Calculated properties

Ti3VSi2Ge2 [Pmmm, no. 47] by r2SCAN+D3(BJ) => mean density of states in a window of roughly ±0.4 eV centred on E_F 0.575 states/eV per atom
CaSb4Te7 [P-3m1] by HSE06 with spin–orbit coupling => Seebeck coefficient at zero doping and 300 K with 1/τ(E) ∝ DOS(E) 78 μV/K, Seebeck coefficient at zero doping and 600 K with 1/τ(E) ∝ DOS(E) -58 μV/K, Seebeck coefficient at zero doping and 900 K with 1/τ(E) ∝ DOS(E) -74 μV/K
CaPdTe [P6_3/mmc, no. 194] by HSE06 with spin–orbit coupling => intrinsic a-axis thermopower at 300 K -35 μV/K, intrinsic a-axis thermopower at 600 K 5 μV/K, intrinsic a-axis thermopower at 900 K 72 μV/K, intrinsic Seebeck coefficient along the c axis at 300 K -4 μV/K, intrinsic Seebeck coefficient along the c axis at 600 K -42 μV/K, intrinsic Seebeck coefficient along the c axis at 900 K -98 μV/K
BiMnGaO5 [P-1, no. 2] by r2SCAN+U => cell volume per atom 11.7 A^3/atom
chromium diboride (CrB2) [R-3m, no. 166], ε_biax = +2.4% in the (10-10) plane, all other strains zero by OFR2 => mean density of states in a window of roughly ±0.2 eV centred on E_F 0.427 states/eV per atom, strain energy per atom 19.98 meV atom⁻¹, average in-plane stress (tensile positive) 16.47 GPa
Er3CoSi3 [C2/m], (20-1) surface, ending in Er over Er2Si by r2SCAN => surface energy per unit area 1.15 J/m²
AuCu2Ag [Pmmm] by HSE12s+SOC => calculated E_gap 0.00 eV
CuAsP [P2_1/c, no. 14] by HSE06 => electronic contribution to the dielectric constant 13.2, n 3.64, Δn 0.111, sub-bandgap reflectance 0.323, electronic polarizability 10.2 Å³ per formula unit
Bi5CuS8 [C2] by r2SCAN => cell volume per atom 24.8 A^3/atom
Mo(110) on CaF2(110) (fluorite structure) by r2SCAN+rVV10 (remark: this method failed a lab check: a work of adhesion's change between two substrates) => work of interfacial separation per unit area 0.68 J/m², work of adhesion (capped at twice the metal surface energy) 0.68 J/m², equilibrium contact angle 143 deg
BaCo2In3 [Cmcm] by r2SCAN => magnetic moment per atom 0.00 μB per atom
FeNbTe2 [P21/c] by r2SCAN+rVV10 => number of electrons in occupied 5p states per Te atom 4.3, DOS-weighted average of E − E_F over occupied Te 5p states -3.49 eV
RuPtNiAl3 [P4mm, no. 99], Ni(Pt)^× defect, 24-atom supercell by PBEsol => mean density of states in a window of roughly ±0.4 eV centred on E_F 0.343 states/eV per atom
P-4m2 InGaSb2(001) [zincblende (100)] on P-4m2 HgCdTe2(001) [zincblende (100)], fit 2 by r2SCAN+rVV10 (remark: not checked against measurements) => valence band offset E_v(InGaSb2) − E_v(HgCdTe2) 0.27 eV, conduction band offset E_c(InGaSb2) − E_c(HgCdTe2) 0.07 eV
Nb2O5 [C2] by r2SCAN => calculated E_gap 2.31 eV [expt.: Nb2O5 (amorphous): band gap = 3.4 eV]
RbNTeO3F4 [P-1, no. 2] by r2SCAN shifted to the HSE06 gap => long-wavelength limit of the optical refractive index n_∞ 1.59, electronic contribution to the dielectric constant 2.52, refractive index n (λ = 589 nm) 1.61, Δn (long-wavelength limit) 0.140, birefringence at 589 nm 0.153, V-number 41
Pm-3m Sr3SnO(100) on P6/mmm ZrB2(11-20), fit 2 by r2SCAN+rVV10 => interface separation energy 2.13 J/m², minimum atom–atom distance between film and substrate 2.39 angstrom, work function difference (Sr3SnO minus ZrB2) -1.17 eV
CaAu2GaAl [P4/nmm, no. 129] by r2SCAN => ε_2^inter(3 eV) 6.7, ε_2^inter(5 eV) 6.0
MgZrTeO6 [P312, no. 149], +2% (11-20) biaxial strain by PBEsol => lowest optical phonon frequency at Γ (imaginary shown as negative) 54.28 cm⁻¹
LuCuAl [P-62m, no. 189] by r2SCAN => bulk modulus B_0 98 GPa
In2AlVO6 [R3, no. 146], T = 600 K by r2SCAN+U => median mean free path Λ of thermal energy carriers 22 nm, median v_g (heat carriers) 3.4 km s⁻¹, median lifetime of heat-carrying phonons 5.4 ps
Sc3Co2Ga [P4/mmm], -2.4% uniaxial strain along [001] by r2SCAN => lowest optical phonon frequency at Γ (imaginary shown as negative) 110.0 cm⁻¹
K2MnO4 [Pnma] by r2SCAN+U => shear modulus 14 GPa, tensile modulus 37 GPa
ZrCoCuAl [F-43m] by r2SCAN => ε_2^inter(0.5 eV) 47, ε_2^inter(0.75 eV) 47, ε_2^inter(1 eV) 45, ε_2^inter(1.25 eV) 46, ε_2^inter(1.5 eV) 19, ε_2^inter(2 eV) 15
Ca2SiO3(OH)2 [Pbca] by r2SCAN => formation energy relative to the convex hull 0.0 meV atom⁻¹, cohesive energy per atom 5.42 eV/atom, crystal density 2.74 g/cm3 [expt.: density = 2.8 g/cm³ (α-dicalcium silicate hydrate, orthorhombic)]
Cs2Li2PuO4 [C2/m, no. 12] by r2SCAN => electron density-of-states effective mass 15 m₀, conduction-band effective DOS at 300 K 1.4e+21 cm⁻³, gap to the next-higher conduction band in the same spin channel 0.00 eV, effective hole mass 42 m₀, hole density-of-states effective mass 20 m₀, valence band effective density of states N_v at 300 K 2.3e+21 cm⁻³
Fr2PdP2 [Cmcm, no. 63] by r2SCAN+rVV10 => formation energy relative to the convex hull 0.0 meV atom⁻¹, crystal density 6.26 g/cm3, formation energy E_f calculated with spin–orbit coupling (SOC) -0.616 eV/atom
Rb4SnO4 [P-1] by r2SCAN => closest Sn–O contact distance 1.97 angstrom, closest Rb–O contact distance 2.75 angstrom
AgCuCdSiTe4 [I-4, no. 82], electrons in the conduction band by r2SCAN with spin–orbit coupling (remark: The undoped crystal's own electrons and holes change the coefficient by 10 μV/K or more up to 10¹⁸ per cm³ at 900 K, and the second set's often at heavier doping and lower temperature too. Those values hang on the gap, and on giving electrons and holes the same relaxation time. r2SCAN usually makes a gap too narrow. HSE06 gives these bands a gap of 0.96 eV) => absolute Seebeck coefficient S(T = 300 K) at doping level N = 1e+18 cm⁻³ -221 μV/K, absolute Seebeck coefficient S(T = 300 K) at doping level N = 1e+19 cm⁻³ -130 μV/K, absolute Seebeck coefficient S(T = 300 K) at doping level N = 1e+20 cm⁻³ -62 μV/K
BeZnGe2Bi4 [I-4, no. 82] by PET-OMat-S (machine-learned potential) (remark: metallic, and in good metals electrons carry most of the heat; the lattice part leaves out scattering by electrons, so may be too high) => lowest optical phonon frequency at Γ (imaginary shown as negative) 39.44 cm⁻¹, average κ_L at 300 K 7.448 W m⁻¹ K⁻¹, lattice thermal conductivity perpendicular to the c axis at 300 K 7.663 W m⁻¹ K⁻¹, lattice thermal conductivity in the c direction at 300 K 7.019 W m⁻¹ K⁻¹, mean κ_lat of the monoisotopic crystal at T = 300 K 7.514 W m⁻¹ K⁻¹
AlThSbO6 [P312] by derived from AMSET without the carriers' screening of phonons (r2SCAN's bands fitted to HSE06's, with spin-orbit coupling), and from the phonons' Boltzmann equation (r2SCAN) => maximum n-type thermoelectric figure of merit at 900 K (κ_L scaled from 300 K) 0.0345
Ba3In [P6_3/mmc, no. 194] by r2SCAN => J_s 0.053 T, spin polarization at the Fermi level -7 %